Ba7Sb3O2 (space group I4/mmm, tetragonal) was studied in r²SCAN+rVV10, where its absorption of a small sphere in water (400 to 700 nm) equals 9.9 μm²/μm³ and its absorption of a small sphere in water (700 to 1350 nm) equals 4.8 μm²/μm³.
Within DFT (r2SCAN), intermetallic CaGa4 (space group I4/mmm, tetragonal) is found to have an absorption of a small sphere in water (400 to 700 nm) of 9.0 μm²/μm³ and an absorption of a small sphere in water (700 to 1350 nm) of 4.4 μm²/μm³.
Within DFT (r2SCAN), intermetallic Y4Pt3Cu (space group Pmm2, orthorhombic) is found to have an absorption of a small sphere in water (400 to 700 nm) of 21 μm²/μm³ and an absorption of a small sphere in water (700 to 1350 nm) of 6.6 μm²/μm³.
Within DFT (r2SCAN), intermetallic MgCoRh2 (space group P4/mmm, tetragonal) is found to have an absorption of a small sphere in water (400 to 700 nm) of 13 μm²/μm³ and an absorption of a small sphere in water (700 to 1350 nm) of 3.4 μm²/μm³.
Within DFT (r2SCAN), Cu3AsO4 (space group P-43m) is found to have an absorption of a small sphere in water (400 to 700 nm) of 14 μm²/μm³ and an absorption of a small sphere in water (700 to 1350 nm) of 8.3 μm²/μm³.
intermetallic Mg4NiIr (space group P4/mmm, tetragonal) was studied in DFT (r2SCAN), where its absorption of a small sphere in water (400 to 700 nm) equals 16 μm²/μm³ and its absorption of a small sphere in water (700 to 1350 nm) equals 7.1 μm²/μm³.
intermetallic Ag2Zn5Ga (space group I4mm, tetragonal) was studied in DFT (r2SCAN), where its absorption of a small sphere in water (400 to 700 nm) equals 7.2 μm²/μm³ and its absorption of a small sphere in water (700 to 1350 nm) equals 1.7 μm²/μm³.
Within DFT (r2SCAN), intermetallic Ti2Pt3Cu2 (space group C2/m, monoclinic) is found to have an absorption of a small sphere in water (400 to 700 nm) of 9.7 μm²/μm³ and an absorption of a small sphere in water (700 to 1350 nm) of 4.4 μm²/μm³.
Within DFT (r2SCAN), intermetallic MgAu4Zn2Sn (space group R-3m, rhombohedral) is found to have an absorption of a small sphere in water (400 to 700 nm) of 10 μm²/μm³ and an absorption of a small sphere in water (700 to 1350 nm) of 1.7 μm²/μm³.
Within DFT (r2SCAN), intermetallic Y2PdGa10 (space group I4/mmm, tetragonal) is found to have an absorption of a small sphere in water (400 to 700 nm) of 10 μm²/μm³ and an absorption of a small sphere in water (700 to 1350 nm) of 3.6 μm²/μm³.
Within DFT (r2SCAN), the gold titanium nitride AuTi3N2 (space group P63/mmc, hexagonal) is found to have an absorption of a small sphere in water (400 to 700 nm) of 18 μm²/μm³ and an absorption of a small sphere in water (700 to 1350 nm) of 4.4 μm²/μm³.
the silver bismuth telluride Ag2BiTe3 (space group Cmcm, orthorhombic) was studied in r²SCAN+rVV10, where its absorption of a small sphere in water (400 to 700 nm) equals 18 μm²/μm³ and its absorption of a small sphere in water (700 to 1350 nm) equals 5.8 μm²/μm³.
intermetallic CaPd2Al (space group R-3m, rhombohedral) was studied in DFT (r2SCAN), where its absorption of a small sphere in water (400 to 700 nm) equals 31 μm²/μm³ and its absorption of a small sphere in water (700 to 1350 nm) equals 8.0 μm²/μm³.
Within DFT (r2SCAN), intermetallic HfZr3Mo8 (space group R3m, rhombohedral) is found to have an absorption of a small sphere in water (400 to 700 nm) of 8.8 μm²/μm³ and an absorption of a small sphere in water (700 to 1350 nm) of 2.7 μm²/μm³.
Within DFT (r2SCAN), Li2Hg2In (space group P4/mbm) is found to have an absorption of a small sphere in water (400 to 700 nm) of 14 μm²/μm³ and an absorption of a small sphere in water (700 to 1350 nm) of 2.0 μm²/μm³.
intermetallic Zr5Ga6 (space group Cmmm, orthorhombic) was studied in DFT (r2SCAN), where its absorption of a small sphere in water (400 to 700 nm) equals 15 μm²/μm³ and its absorption of a small sphere in water (700 to 1350 nm) equals 5.8 μm²/μm³.
Pd8AgTe2 (space group C2/m) was studied in DFT (r2SCAN), where its absorption of a small sphere in water (400 to 700 nm) equals 17 μm²/μm³ and its absorption of a small sphere in water (700 to 1350 nm) equals 4.6 μm²/μm³.
intermetallic MgIr (space group Cmmm, orthorhombic) was studied in DFT (r2SCAN), where its absorption of a small sphere in water (400 to 700 nm) equals 16 μm²/μm³ and its absorption of a small sphere in water (700 to 1350 nm) equals 4.6 μm²/μm³.
Within DFT (r2SCAN), intermetallic NiRhZn6 (space group Fmmm, orthorhombic) is found to have an absorption of a small sphere in water (400 to 700 nm) of 19 μm²/μm³ and an absorption of a small sphere in water (700 to 1350 nm) of 3.8 μm²/μm³.
Within DFT (r2SCAN), intermetallic CrFe (space group P4/nmm, tetragonal) is found to have an absorption of a small sphere in water (400 to 700 nm) of 8.8 μm²/μm³ and an absorption of a small sphere in water (700 to 1350 nm) of 3.1 μm²/μm³.
the titanium nickel phosphide Ti3Ni5P4 (space group Pm, monoclinic) was studied in DFT (r2SCAN), where its absorption of a small sphere in water (400 to 700 nm) equals 13 μm²/μm³ and its absorption of a small sphere in water (700 to 1350 nm) equals 5.1 μm²/μm³.
Within DFT (r2SCAN), intermetallic Ni5Pd (space group Cmmm, orthorhombic) is found to have an absorption of a small sphere in water (400 to 700 nm) of 15 μm²/μm³ and an absorption of a small sphere in water (700 to 1350 nm) of 3.1 μm²/μm³.
intermetallic InAl (space group P21/m, monoclinic) was studied in DFT (r2SCAN), where its absorption of a small sphere in water (400 to 700 nm) equals 2.3 μm²/μm³ and its absorption of a small sphere in water (700 to 1350 nm) equals 0.85 μm²/μm³.
Within r²SCAN+rVV10, the cadmium gallium bismuth sulfide CdGa4Bi4S (space group R3m, rhombohedral) is found to have an absorption of a small sphere in water (400 to 700 nm) of 11 μm²/μm³ and an absorption of a small sphere in water (700 to 1350 nm) of 3.2 μm²/μm³.
La2RhSn8 (space group P4/mmm) was studied in DFT (r2SCAN), where its absorption of a small sphere in water (400 to 700 nm) equals 12 μm²/μm³ and its absorption of a small sphere in water (700 to 1350 nm) equals 2.8 μm²/μm³.
intermetallic Rh6IrAl (space group P4/mmm, tetragonal) was studied in DFT (r2SCAN), where its absorption of a small sphere in water (400 to 700 nm) equals 8.2 μm²/μm³ and its absorption of a small sphere in water (700 to 1350 nm) equals 1.8 μm²/μm³.
intermetallic VCrCoIr (space group Pmmm, orthorhombic) was studied in DFT (r2SCAN), where its absorption of a small sphere in water (400 to 700 nm) equals 8.5 μm²/μm³ and its absorption of a small sphere in water (700 to 1350 nm) equals 2.9 μm²/μm³.
Within DFT (r2SCAN), Li3CaZn8 (space group P3m1) is found to have an absorption of a small sphere in water (400 to 700 nm) of 14 μm²/μm³ and an absorption of a small sphere in water (700 to 1350 nm) of 3.4 μm²/μm³.
Y6Sn2SbSe3 (space group C2/m) was studied in r²SCAN+rVV10, where its absorption of a small sphere in water (400 to 700 nm) equals 16 μm²/μm³ and its absorption of a small sphere in water (700 to 1350 nm) equals 7.5 μm²/μm³.
Ti3NiIr2InAl2 (space group Amm2) was studied in DFT (r2SCAN), where its absorption of a small sphere in water (400 to 700 nm) equals 11 μm²/μm³ and its absorption of a small sphere in water (700 to 1350 nm) equals 2.7 μm²/μm³.
intermetallic BaAg5In7 (space group Imm2, orthorhombic) was studied in DFT (r2SCAN), where its absorption of a small sphere in water (400 to 700 nm) equals 12 μm²/μm³ and its absorption of a small sphere in water (700 to 1350 nm) equals 2.6 μm²/μm³.
Within DFT (r2SCAN), intermetallic Zr12TiIn3 (space group P4/mmm, tetragonal) is found to have an absorption of a small sphere in water (400 to 700 nm) of 15 μm²/μm³ and an absorption of a small sphere in water (700 to 1350 nm) of 4.2 μm²/μm³.